DFT results

With r²SCAN, we obtain for TiGe (Pnma) (lattice fixed to that of TiSi) an average nearest-neighbor distance ⟨dNN⟩ of 2.501 Å and a ⟨dNN⟩ (Ge site, 9-fold coordination) of 2.587 Å.